Simulation summary

Ca3Au2Ge4 (space group C2/m, No. 12) was studied in r2SCAN meta-GGA, where its Drude plasma frequency equals 3.35 eV, its √⟨v_F²⟩ equals 5.02 ×10⁵ m/s, its product of resistivity and mean free path equals 23.4 ×10⁻¹⁶ Ω m², its min. plasma freq. equals 2.28 eV, its ωp,max equals 4.28 eV and its product of bulk resistivity and mean free path (ρ0λ) along the optimal axis equals 14.8 ×10⁻¹⁶ Ω m². Within r2SCAN meta-GGA, Y3Mg3RhIr2 (space group P-62m, No. 189) is found to have a Drude plasma frequency of 3.28 eV, a √⟨v_F²⟩ of 4.26 ×10⁵ m/s, a product of resistivity and mean free path of 21.1 ×10⁻¹⁶ Ω m², a min. plasma freq. of 3.23 eV, an ωp,max of 3.37 eV and a product of bulk resistivity and mean free path (ρ0λ) along the optimal axis of 20.5 ×10⁻¹⁶ Ω m². Within r2SCAN meta-GGA, V4WCr5 (space group P4/mmm, No. 123) is found to have a Drude plasma frequency of 4.94 eV, a √⟨v_F²⟩ of 3.84 ×10⁵ m/s, a product of resistivity and mean free path of 8.72 ×10⁻¹⁶ Ω m², a min. plasma freq. of 3.15 eV, an ωp,max of 5.63 eV and a product of bulk resistivity and mean free path (ρ0λ) along the optimal axis of 6.62 ×10⁻¹⁶ Ω m². Within r2SCAN+rVV10, Ta3Te4Se2 (space group P3m1, No. 156) is found to have a Drude plasma frequency of 1.82 eV, a √⟨v_F²⟩ of 2.84 ×10⁵ m/s, a product of resistivity and mean free path of 44.5 ×10⁻¹⁶ Ω m², a min. plasma freq. of 0.12 eV, an ωp,max of 2.22 eV and a product of bulk resistivity and mean free path (ρ0λ) along the optimal axis of 29.7 ×10⁻¹⁶ Ω m². Y4Ru2In5 (space group P2/m, No. 10) was studied in r2SCAN meta-GGA, where its Drude plasma frequency equals 3.73 eV, its √⟨v_F²⟩ equals 4.44 ×10⁵ m/s, its product of resistivity and mean free path equals 17.4 ×10⁻¹⁶ Ω m², its min. plasma freq. equals 2.78 eV, its ωp,max equals 4.86 eV and its product of bulk resistivity and mean free path (ρ0λ) along the optimal axis equals 10.8 ×10⁻¹⁶ Ω m². Sc2MnSi3 (space group P63/mmc) was studied in r2SCAN meta-GGA, where its Drude plasma frequency equals 2.76 eV, its √⟨v_F²⟩ equals 3.26 ×10⁵ m/s, its product of resistivity and mean free path equals 22.4 ×10⁻¹⁶ Ω m², its min. plasma freq. equals 2.59 eV, its ωp,max equals 3.08 eV and its product of bulk resistivity and mean free path (ρ0λ) along the optimal axis equals 17.6 ×10⁻¹⁶ Ω m². Within r2SCAN meta-GGA, Mg3In2Ga2 (space group P-1, No. 2) is found to have a Drude plasma frequency of 6.74 eV, a √⟨v_F²⟩ of 10.3 ×10⁵ m/s, a product of resistivity and mean free path of 11.9 ×10⁻¹⁶ Ω m², a min. plasma freq. of 5.91 eV, an ωp,max of 7.50 eV and a product of bulk resistivity and mean free path (ρ0λ) along the optimal axis of 10.1 ×10⁻¹⁶ Ω m². Within r2SCAN meta-GGA, NiZnGa2 (space group Cmcm, No. 63) is found to have a Drude plasma frequency of 5.64 eV, a √⟨v_F²⟩ of 8.40 ×10⁵ m/s, a product of resistivity and mean free path of 13.8 ×10⁻¹⁶ Ω m², a min. plasma freq. of 5.26 eV, an ωp,max of 6.32 eV and a product of bulk resistivity and mean free path (ρ0λ) along the optimal axis of 11.5 ×10⁻¹⁶ Ω m². CaY2Cu2 (space group P4/mbm, No. 127) was studied in r2SCAN meta-GGA, where its Drude plasma frequency equals 2.54 eV, its √⟨v_F²⟩ equals 2.37 ×10⁵ m/s, its product of resistivity and mean free path equals 20.3 ×10⁻¹⁶ Ω m², its min. plasma freq. equals 2.32 eV, its ωp,max equals 2.92 eV and its product of bulk resistivity and mean free path (ρ0λ) along the optimal axis equals 15.8 ×10⁻¹⁶ Ω m². CePd2P2 (space group I4/mmm, No. 139) was studied in r2SCAN meta-GGA, where its Drude plasma frequency equals 3.85 eV, its √⟨v_F²⟩ equals 5.42 ×10⁵ m/s, its product of resistivity and mean free path equals 18.6 ×10⁻¹⁶ Ω m², its min. plasma freq. equals 3.70 eV, its ωp,max equals 4.12 eV and its product of bulk resistivity and mean free path (ρ0λ) along the optimal axis equals 18.3 ×10⁻¹⁶ Ω m². Within r2SCAN meta-GGA, La2NiSi (space group Amm2, No. 38) is found to have a Drude plasma frequency of 2.13 eV, a √⟨v_F²⟩ of 2.37 ×10⁵ m/s, a product of resistivity and mean free path of 31.3 ×10⁻¹⁶ Ω m², a min. plasma freq. of 1.83 eV, an ωp,max of 2.48 eV and a product of bulk resistivity and mean free path (ρ0λ) along the optimal axis of 20.8 ×10⁻¹⁶ Ω m². NiPt (space group Cmmm) was studied in r2SCAN meta-GGA, where its Drude plasma frequency equals 5.26 eV, its √⟨v_F²⟩ equals 3.60 ×10⁵ m/s, its product of resistivity and mean free path equals 7.88 ×10⁻¹⁶ Ω m², its min. plasma freq. equals 4.48 eV, its ωp,max equals 6.20 eV and its product of bulk resistivity and mean free path (ρ0λ) along the optimal axis equals 5.87 ×10⁻¹⁶ Ω m².